DFT results

| Crystal | Symmetry | Theory | Result |
|---|---|---|---|
| Y2FeCoSi2 | P-4m2, no. 115 | DFT-r2SCAN | EFG tensor eigenvalue V_zz for Y 0.92 ×10²¹ V/m²; electric field gradient asymmetry η at the yttrium nucleus 0.13; EFG tensor eigenvalue V_zz for Fe 0.00 ×10²¹ V/m²; EFG tensor eigenvalue V_zz for Co -2.57 ×10²¹ V/m²; electric field gradient asymmetry η at the cobalt nucleus 0.00; Co NQCC (absolute value) 26.1 MHz |
| Pd8Bi2As | P4/mmm, no. 123 | DFT-r2SCAN | EFG tensor eigenvalue V_zz for Bi 3.95 ×10²¹ V/m²; electric field gradient asymmetry η at the bismuth nucleus 0.00; Bi NQCC (absolute value) 40.3 MHz; highest NQR transition frequency for Bi 6.71 MHz; EFG tensor eigenvalue V_zz for As 2.58 ×10²¹ V/m²; electric field gradient asymmetry η at the arsenic nucleus 0.00 |
| Pd2AuTe4 | C2/m | r2SCAN+rVV10 | EFG tensor eigenvalue V_zz for Pd 1.07 ×10²¹ V/m²; Pd NQCC (absolute value) 17.1 MHz; highest NQR transition frequency for Pd 5.10 MHz |
| AgCuPO4 | I-4, no. 82 | r2SCAN+U | EFG tensor eigenvalue V_zz for Ag 13.0 ×10²¹ V/m²; electric field gradient asymmetry η at the silver nucleus 0.00; EFG tensor eigenvalue V_zz for Cu -17.2 ×10²¹ V/m²; electric field gradient asymmetry η at the copper nucleus 0.00; Cu NQCC (absolute value) 91.4 MHz; highest NQR transition frequency for Cu 45.7 MHz |
| MgHf4Rh5 | P4/mmm, no. 123 | DFT-r2SCAN | EFG tensor eigenvalue V_zz for Mg -0.07 ×10²¹ V/m²; electric field gradient asymmetry η at the magnesium nucleus 0.00; Mg NQCC (absolute value) 0.321 MHz; highest NQR transition frequency for Mg 0.096 MHz |
| Pr5Si2O8(SeO3)3F | P-1, no. 2 | DFT-r2SCAN | EFG tensor eigenvalue V_zz for F -2.70 ×10²¹ V/m²; electric field gradient asymmetry η at the fluorine nucleus 0.26 |
| Sc3MgAg4 | P4/mmm, no. 123 | DFT-r2SCAN | EFG tensor eigenvalue V_zz for Mg -0.40 ×10²¹ V/m²; electric field gradient asymmetry η at the magnesium nucleus 0.00; Mg NQCC (absolute value) 1.94 MHz; highest NQR transition frequency for Mg 0.583 MHz |
| La3NbSb5 | P6_3/mcm, no. 193 | r2SCAN+rVV10 | EFG tensor eigenvalue V_zz for La -2.20 ×10²¹ V/m²; electric field gradient asymmetry η at the lanthanum nucleus 0.14; La NQCC (absolute value) 11.0 MHz; highest NQR transition frequency for La 2.35 MHz; EFG tensor eigenvalue V_zz for Nb -8.48 ×10²¹ V/m²; electric field gradient asymmetry η at the niobium nucleus 0.00 |